First-principles data

rev-vdW-DF2+SOC gives tetragonal EuOBr (P4/nmm) (+1.6% [001] uniaxial strain) a magnetization M of 1.99 μ_B/atom.
r2SCAN gives filled skutterudite Ru4LaAs12 a vibrational Helmholtz energy A_vib at 50 K of 34 meV/atom, a vibrational Helmholtz energy A_vib at 100 K of 31 meV/atom, a vibrational Helmholtz energy A_vib at 200 K of 15 meV/atom, a vibrational Helmholtz energy A_vib at 298 K of -11 meV/atom, a vibrational Helmholtz energy A_vib at 600 K of -136 meV/atom and a vibrational Helmholtz energy A_vib at 1000 K of -359 meV/atom.
r2SCAN predicts that Ba2Zn7F18 (P-1) has a highest polar longitudinal optical phonon frequency of 525 cm^-1.
r2SCAN+D4+SOC predicts that the (11-20) surface of In5N4P (R3m) (3.6 Å film) has an E_vac − E_CBM of 4.03 eV.
HSE06 gives Ta2CrFe (Fm-3m) (+3% biaxial strain in the (001) plane) (remark: without LO-TO splitting) an ω_max(Γ) of 320 cm^-1.
r2SCAN predicts that rhombohedral Ni3Ge2S2 (R-3m) has a λ_dip (reflectance) of 460 nm and a dip reflectance of 46 %.
r2SCAN gives LaYCu2GeSi (P3m1) a main component Vzz of the EFG tensor at Ge of 0.07 ×10²¹ V/m², an EFG asymmetry parameter η at the Ge site of 0.00, an unsigned quadrupole coupling constant (QCC) of Ge of 0.339 MHz, a highest nuclear quadrupole resonance frequency of germanium of 0.057 MHz, a main component Vzz of the EFG tensor at Si of -0.30 ×10²¹ V/m² and an EFG asymmetry parameter η at the Si site of 0.00.
r2SCAN predicts that monoclinic ZnLi2GeS4 (Pc) (300 K) has a Λ_median of heat-carrying phonons of 110 nm, a median vg of heat-carrying phonons of 2.5 km/s and a median lifetime of the phonons responsible for heat conduction of 39 ps.
r2SCAN+rVV10 gives Nb2Se3S (P3m1) a free-carrier plasma energy without interband screening of 1.57 eV, a minimum Drude plasma frequency over polarization directions of 1.24 eV, a lowest bulk plasmon energy of 0.47 eV, a width of the transparency window above the plasmon of 0.50 eV, a solar absorptance of an opaque sample of 66 % and a light transmittance τv of a 10 nm layer of 47 %.
r2SCAN+rVV10 with HSE06 band edges gives H vacancy in C16H16O5S (P-1) (site 2i at 0.14 0.72 0.47) (remark: From another starting structure this defect rearranged the whole cell, so a lower form exists, its energies are upper limits, and its levels may be wrong) a (+1/0) charge transition level above the VBM of 1.59 eV, a donor ionization energy (+1/0) of 2.21 eV, an acceptor ionization energy (0/−1) of 2.70 eV and a (0/−1) charge transition level below the CBM of 1.11 eV.
r2SCAN+rVV10 gives monoclinic TiSc2Na3Te6 (C2/m) a ⟨V_Bader⟩(Na) of 9.9 Å³, a ⟨V_Bader⟩(Sc) of 11.8 Å³, a ⟨V_Bader⟩(Ti) of 12.3 Å³ and a ⟨V_Bader⟩(Te) of 44.9 Å³.
r2SCAN + SOC gives holes in monoclinic ZnYF5 (C2/c) a S at carrier concentration 1e+18 cm⁻³ and T = 300 K of 682 μV/K, a S at carrier concentration 1e+19 cm⁻³ and T = 300 K of 484 μV/K, a S at carrier concentration 1e+20 cm⁻³ and T = 300 K of 285 μV/K and a S at carrier concentration 1e+21 cm⁻³ and T = 300 K of 95 μV/K.
r2SCAN predicts that tetragonal Bi2O2Te (I4/mmm) has an average electronic contribution to the dielectric constant of 13.36.
r2SCAN gives monoclinic GaZnSr2N (P2_1/m) a fractional change in magnetic moment per fractional change in volume of 0.14 and a hydrostatic bulk modulus of 42.3 GPa.
r2SCAN+rVV10 predicts that hexagonal CuPdBa2Sb2 (P-6m2) has a L* (CIELAB colour) of 69, a CIE 1976 a* coordinate of -5, a b* (CIELAB color) of 11 and a C* (CIELAB color) of 13.
r2SCAN predicts that orthorhombic Al2Y3Ca (Pmma) has a ⟨V_Bader⟩(Ca) of 16.0 Å³, a ⟨V_Bader⟩(Y) of 20.5 Å³ and a ⟨V_Bader⟩(Al) of 42.3 Å³.
r2SCAN+rVV10 gives K2NaGaP2 (Ibam) a bulk modulus K of 29 GPa.
r2SCAN gives the orthorhombic Co2LaAsN (112) surface (Cmcm) (Co-terminated, with As beneath) a directionally averaged tensile surface stress of 0.5 N/m.
r2SCAN shifted to the HSE06 gap gives Cu2SO4 (C2/c) a n (λ = 589 nm, E nearly ⊥ bc) of 1.79, a refractive index at 589 nm for light polarized along b of 1.85 and a RI at 589 nm (9° from the c axis) of 1.86.
r2SCAN gives CaLaMgAl2Si3O12(OH) (P21/m) (at 300 K) a Λ_median of heat-carrying phonons of 13 nm, a median vg of heat-carrying phonons of 3.0 km/s and a median lifetime of the phonons responsible for heat conduction of 4.5 ps.
r2SCAN+rVV10 predicts that the monoclinic GaIn3N4 (010) surface (Cm) has a surface ionization potential of 5.53 eV.
r2SCAN+rVV10 predicts that Al(111)/single-layer GeSe has an ideal work of separation (unrelaxed) of 0.641 J m-2, a monolayer–substrate separation of 2.93 angstrom, a work function Φ of the contact of 4.11 eV and a vacuum level with the sheet relative to that without it of 0.177 eV.
HSE06 predicts that monoclinic AgNa5F6 (C2/m) has a calculated smallest direct band-gap energy Eg,dir of 4.82 eV and a calculated SOC-corrected band gap of 4.73 eV.
r2SCAN predicts that monoclinic Pd4MnSb (C2/m) has a main component Vzz of the EFG tensor at Mn of 2.76 ×10²¹ V/m², an EFG asymmetry parameter η at the Mn site of 0.49, an unsigned quadrupole coupling constant (QCC) of Mn of 22.0 MHz, a highest nuclear quadrupole resonance frequency of manganese of 6.33 MHz, a main component Vzz of the EFG tensor at Sb of -3.82 ×10²¹ V/m² and an EFG asymmetry parameter η at the Sb site of 0.48.